First-principles data

Compound  Symmetry  Functional  Remark  net magnetic moment μ [μB/atom]
Ti2ZnIn  I4/mmm  r2SCAN  -  0.00
MgNiZrO4  P1  r2SCAN+U  the magnetic order is undecided  0.29
Rb2Sn2O3  R-3m  r2SCAN  -  0.00
Hf3AsN  Cmcm  r2SCAN  -  0.00